Computed values

When MgZrAgSn intermetallic [Pmmm] is calculated with r2SCAN, the spectral reflectance R(λ) at 450 nm is 47 %, the spectral reflectance R(λ) at 550 nm is 47 %, the spectral reflectance R(λ) at 633 nm is 48 % and the spectral reflectance R(λ) at 650 nm is 49 %.

We ran r2SCAN on the lanthanum silver aluminum germanide La2AgAl3Ge4 [P-4m2] and found that its spectral reflectance R(λ) at 450 nm is 61 %, its spectral reflectance R(λ) at 550 nm is 59 %, its spectral reflectance R(λ) at 633 nm is 60 % and its spectral reflectance R(λ) at 650 nm is 60 %.